DFT results

Co₂PtNi in Pmma, #51, at 4 GPa by DFT (r2SCAN) => total magnetic moment per atom 1.21 μB per atom
Ba₂PbOsO₆ in P1̄, #2, 189Os Mössbauer spectroscopy by DFT (r2SCAN) => δ(Os) relative to the ¹⁸⁹Ir source -0.88 mm/s
Bi₂MnTiO₆ in Pm, #6 by hybrid DFT (HSE06) => magnitude of the largest Mn magnetic moment within atomic spheres 4.02 μB
Li₄P₄O₈N₄H₄·4H₂O in P1̄, #2 by DFT (r2SCAN) => occupation n_1s per H atom 0.4, centre of gravity of the occupied H 1s states with respect to the top of the valence band -7.25 eV
ScHfSnN in P6₃mc, #186 by DFT (r2SCAN) => volume per atom 16.7 Å3/atom
BiAlO3 in Pmc21 by DFT (r2SCAN) => vibrational free energy F_vib at T = 50 K 68 meV/atom, vibrational free energy F_vib at T = 100 K 66 meV/atom, vibrational free energy F_vib at T = 200 K 56 meV/atom, vibrational free energy F_vib at T = 298 K 40 meV/atom, vibrational free energy F_vib at T = 600 K -47 meV/atom, vibrational free energy F_vib at T = 1000 K -218 meV/atom
Tl₂Np₂ZrSe₆ in C2/m, #12 by r²SCAN+rVV10 => effective density of states for holes at T = 300 K 3e+19 cm^-3, energy separation to the next valence band of the same spin 0.02 eV, energy offset to the valence-band maximum of the other spin channel 0.95 eV
double perovskite La₂FeCrO₆ in P2₁/c, #14 by r²SCAN+U => CBM effective mass 4.00 m_e
Sc₂FePd₉ in P4/mmm, #123 by r²SCAN+SOC => MAE density -0.089 MJ/m³, magnetocrystalline anisotropy (MCA) -0.10 meV per magnetic atom, spin magnetization 0.29 T
ScZr3F15 in R-3c, at 600 K by DFT (r2SCAN) => third-order anharmonic force in classically sampled thermal configurations as a percent of the harmonic force 22, percentage contribution of four-phonon processes to the scattering of heat-carrying phonons 24, percentage of lattice thermal conductivity from wave-like tunnelling 53
Mg2BeZn2Te5 in I-4m2, -0.8% uniaxial strain along [110] by PET-OMAD-S (machine-learned potential) => volume per atom 28.7 Å3/atom
NiRhGe₂ in Pmn2₁, #31 by DFT (r2SCAN) => unscreened free-electron (Drude) plasma energy 3.55 eV, minimum Drude plasma frequency over polarization directions 2.68 eV, lowest plasmon energy 19.12 eV, solar absorptance αs (opaque) 47 %, visible transmittance T_vis at a film thickness of 10 nm 21 %, spectral width of the hyperbolic regime 0.02 eV
MgIn₂Se₂S₂ in P1, #1 by HLE17 => CBM effective mass 0.31 m_e
phenacite-type Li₂MoO₄ by DFT (r2SCAN) => pressure derivative of the band gap -9.5 meV/GPa, calculated band gap volume deformation potential 0.45 eV, calculated rate of change of the minimum vertical gap with the natural logarithm of volume 0.46 eV, bulk modulus (K) 47.0 GPa
Gd₂MnNi₂ in Immm, #71 by DFT (PBEsol) => lowest zone-center optical phonon frequency (negative if imaginary) 104.5 cm⁻¹
BaCuP in P6̄m2, #187, at 300 K by DFT (r2SCAN) => phonon frequency at 50% of cumulative κ_lat (grain size 100 nm) 67 cm⁻¹, phonon frequency at 90% of cumulative κ_lat (grain size 100 nm) 123 cm⁻¹
SrCu₄Si₃ in P4/mmm, #123, spin-orbit: if heavy by r²SCAN with the coupling to phonons => electronic heat capacity coefficient calculated with r2SCAN, after any correction for spin-orbit interaction 9.92 mJ/(mol K²)
(1 1 0)-oriented Cd₄SeS₃ surface in P4̄3m, #215 by r²SCAN+rVV10 => surface energy per unit area 0.55 J/m²
NiSiO3 in R-3 by hybrid DFT (HSE06) => lowest zone-center optical phonon frequency (negative if imaginary) 202.6 cm⁻¹
Mn2TaGa in Fm-3m by DFT (r2SCAN) => real part of the dielectric function at 633 nm 2.2, imaginary permittivity ε″ at 633 nm 18
Rh2CdLi3 in Cmmm by DFT (r2SCAN) => lowest zone-center optical phonon frequency (negative if imaginary) -109.8 cm⁻¹
Sc₄Hf₂TlIn in P4/mmm, #123, 2 + 2 superlattice by v2-sregTM => DOS near EF (about ±0.4 eV) 1.006 states/eV per atom
Cu3AuGe in Cmcm by DFT (r2SCAN) => occupation n_4p per Ge atom 3.4, germanium 4p band centre (filled states only, Fermi level at zero) -4.29 eV
SrV₈O₂₀ in P1, #1 by r²SCAN+U => B0 67 GPa